monoclinic aluminum(III) oxide [P21/c, #14]
functional: r²SCAN
Al 3p orbital occupancy per atom: 0.7
VBM-referenced center of mass of the occupied Al 3p partial DOS: -3.40 eV
O 2p orbital occupancy per atom: 5.2
VBM-referenced center of mass of the occupied O 2p partial DOS: -2.41 eV

monoclinic Rh3FeSb8 [P2/m, #10]
functional: r²SCAN
Fe 3d orbital occupancy per atom: 6.8
centroid of the occupied Fe 3d PDOS (E_F = 0): -2.48 eV
Rh 4d orbital occupancy per atom: 8.4
centroid of the occupied Rh 4d PDOS (E_F = 0): -2.86 eV
Sb 5s orbital occupancy per atom: 1.7
centroid of the occupied Sb 5s PDOS (E_F = 0): -9.48 eV

rhombohedral ZrSrSb2 [R3m, #160]
functional: r2SCAN+rVV10
Zr 4d orbital occupancy per atom: 2.9
centroid of the occupied Zr 4d PDOS (E_F = 0): -2.41 eV
Sb 5s orbital occupancy per atom: 1.7
centroid of the occupied Sb 5s PDOS (E_F = 0): -9.17 eV
Sb 5p orbital occupancy per atom: 4.1
centroid of the occupied Sb 5p PDOS (E_F = 0): -2.35 eV

Y6RhAu5 [Immm]
functional: r²SCAN
Y 4d orbital occupancy per atom: 2.1
centroid of the occupied Y 4d PDOS (E_F = 0): -2.57 eV
Rh 4d orbital occupancy per atom: 8.5
centroid of the occupied Rh 4d PDOS (E_F = 0): -2.24 eV
Au 5d orbital occupancy per atom: 9.6
centroid of the occupied Au 5d PDOS (E_F = 0): -5.08 eV

monoclinic GaNiLa [C2/m, #12]
functional: r²SCAN
Ga 4s orbital occupancy per atom: 1.2
centroid of the occupied Ga 4s PDOS (E_F = 0): -6.59 eV
Ga 4p orbital occupancy per atom: 2.2
centroid of the occupied Ga 4p PDOS (E_F = 0): -2.23 eV

tetragonal Rh5NiSc2B2 [P4/mbm, #127]
functional: r²SCAN
B 2p orbital occupancy per atom: 2.5
centroid of the occupied B 2p PDOS (E_F = 0): -4.49 eV

monoclinic Ga2CaBa2As4 [C2/m, #12]
functional: r2SCAN+rVV10
Ba 5p orbital occupancy per atom: 6.0
VBM-referenced center of mass of the occupied Ba 5p partial DOS: -13.71 eV
Ga 4s orbital occupancy per atom: 1.1
VBM-referenced center of mass of the occupied Ga 4s partial DOS: -7.17 eV
Ga 4p orbital occupancy per atom: 1.9
As 4s orbital occupancy per atom: 1.7

monoclinic Sn3NiLa2 [Cm, #8]
functional: r²SCAN
Sn 5s orbital occupancy per atom: 1.4
centroid of the occupied Sn 5s PDOS (E_F = 0): -7.47 eV
Sn 5p orbital occupancy per atom: 2.7
centroid of the occupied Sn 5p PDOS (E_F = 0): -2.55 eV

tetragonal Cu2EuSiS4 [I-42m, #121]
functional: r²SCAN
Eu 5d orbital occupancy per atom: 1.4
Eu 4f orbital occupancy per atom: 7.0
VBM-referenced center of mass of the occupied Eu 4f partial DOS: -0.06 eV
Cu 3d orbital occupancy per atom: 9.8
VBM-referenced center of mass of the occupied Cu 3d partial DOS: -2.72 eV
Si 3p orbital occupancy per atom: 2.2

orthorhombic FeVB3 [Cmcm, #63]
functional: r²SCAN
V 3d orbital occupancy per atom: 3.9
centroid of the occupied V 3d PDOS (E_F = 0): -3.31 eV
Fe 3d orbital occupancy per atom: 6.8
centroid of the occupied Fe 3d PDOS (E_F = 0): -2.87 eV
B 2p orbital occupancy per atom: 2.6
centroid of the occupied B 2p PDOS (E_F = 0): -5.98 eV

tetragonal MoY2O6 [I41/acd, #142]
functional: r²SCAN
Y 4d orbital occupancy per atom: 1.1
VBM-referenced center of mass of the occupied Y 4d partial DOS: -2.37 eV
Mo 4d orbital occupancy per atom: 3.4
VBM-referenced center of mass of the occupied Mo 4d partial DOS: -4.87 eV
O 2p orbital occupancy per atom: 4.8
VBM-referenced center of mass of the occupied O 2p partial DOS: -2.47 eV

monoclinic NiSrP2O7 [P21/c, #14]
functional: r2SCAN+U
Ni 3d orbital occupancy per atom: 8.2
VBM-referenced center of mass of the occupied Ni 3d partial DOS: -2.31 eV
P 3p orbital occupancy per atom: 1.1
VBM-referenced center of mass of the occupied P 3p partial DOS: -5.29 eV
O 2p orbital occupancy per atom: 5.1
VBM-referenced center of mass of the occupied O 2p partial DOS: -2.90 eV